Calculated properties

MgBiSbO₆ (P4₂nm)
functional: PBEsol
volume of the unit cell (18 atoms): 217.0 Å³

AuOCl (Pmmn)
functional: optB86b-vdW
volume of the unit cell: 116.9 Å³
number of formula units Z: 2

Re₂C (rhenium carbide) (P6₃/mmc)
functional: vdW-DF2
volume of the unit cell (6 atoms): 74.58 Å³

Fe₂O₃ (iron oxide) (C2/m)
functional: r2SCAN+U
cell volume V (80 atoms): 879.2 Å³

InGaO3 (R3c)
functional: PBE
volume of the conventional unit cell (hexagonal axes, 30 atoms): 344.2 Å³

FrAgCu₂Cl₄ (francium silver copper chloride) (I222)
functional: r2SCAN+rVV10
conventional cell volume (16 atoms): 457.0 Å³
volume per atom: 28.56 Å³

GaAlP₂ (gallium aluminum phosphide) (P3m1)
functional: PBEsol
unit cell volume (12 atoms): 246.7 Å³

InAlAs₂ (indium aluminum arsenide) (Cm)
functional: PBEsol
cell volume V: 609.2 Å³
number of atoms in the cell: 24
volume per atom: 25.38 Å³

Au3Pd (I4/mmm)
functional: r2SCAN
conventional cell volume: 134.6 Å³
number of formula units Z: 2

Ba₂LuAsO₆ (Fm-3m)
functional: vdW-DF2
cell volume (Z = 4): 586.1 Å³

CaWO4 (I41/a)
functional: PBEsol
volume of the unit cell: 308.2 Å³
number of atoms in the cell: 24

Fe₃NiAs₄ (iron nickel arsenide) (P2₁/m)
functional: r2SCAN
unit cell volume (Z = 4): 451.2 Å³

CsSb (cesium antimonide) (I4/mmm)
functional: r2SCAN+rVV10
volume of the unit cell (16 atoms): 670.1 Å³
volume per atom: 41.88 Å³

intermetallic Li₁₁Pt₅ (Pm-3m)
functional: r2SCAN
volume of the unit cell (Z = 1): 212.0 Å³

Sc₃BiN (scandium bismuth nitride) (Pm-3m)
functional: PBE
unit cell volume (5 atoms): 91.50 Å³

GaAlB₂N₄ (Amm2)
functional: r2SCAN
volume of the unit cell: 131.9 Å³
number of formula units Z: 2

PbVCO (P3m1)
functional: LDA
volume of the conventional unit cell (Z = 1): 60.72 Å³

intermetallic La₄PdAg₃ (Pmm2)
functional: HISS+SOC
conventional cell volume: 229.7 Å³
number of formula units Z: 1

Mg₂BeHgZn₂TeS₅ (P1)
functional: r2SCAN
cell volume: 263.2 Å³
number of formula units Z: 1

Hg₂SeS (P-4m2)
functional: r2SCAN
volume of the conventional unit cell (4 atoms): 111.0 Å³

intermetallic NbAuPd (Cmme)
functional: HSE06
volume of the conventional unit cell: 199.6 Å³
number of atoms in the cell: 12

Cd2ZnI6 (P-3m1)
functional: LDA
cell volume V: 290.6 Å³
number of atoms in the cell: 9

Fe4CoGa5 (P4/mmm)
functional: PBEsol
unit cell volume (10 atoms): 115.8 Å³
volume per atom: 11.58 Å³

NiAs-type FeTe
functional: PBEsol
volume of the conventional unit cell (Z = 2): 69.14 Å³

GaAl₂P₂As (Imm2)
functional: r2SCAN
conventional cell volume (Z = 2): 254.8 Å³
volume per atom: 21.23 Å³

intermetallic WNi₁₂Ga₃ (P4/mmm)
functional: r2SCAN
conventional cell volume (16 atoms): 179.2 Å³

intermetallic Y₂ScHf₃Ir₆ (Immm)
functional: PBEsol
volume of the conventional unit cell (24 atoms): 421.9 Å³

intermetallic HfNiBe (Pnma)
functional: PBEsol
conventional cell volume: 155.3 Å³
number of atoms in the cell: 12

GeS (Cmcm)
functional: optB86b-vdW
unit cell volume: 193.4 Å³
number of atoms in the cell: 8

Mo₁₁RuSi₂₄ (molybdenum ruthenium silicide) (P1)
functional: r2SCAN
unit cell volume (Z = 1): 478.1 Å³

intermetallic AgCu₂Al₃ (Fmm2)
functional: r2SCAN
cell volume (Z = 4): 353.7 Å³

WSi₃C₄ (Amm2)
functional: HSE06
unit-cell volume (16 atoms): 176.5 Å³
volume per atom: 11.03 Å³